First-principles data

MnFe2Co2Ni7 (space group Pmmm) by DFT (PBE) (remark: another spin order may be lower) → magnetic moment 16.17 μB per formula unit
KPrTe4 (space group P4/nbm) by DFT (r2SCAN) (remark: 4f moments left out) → total spin moment 0.00 μB/formula unit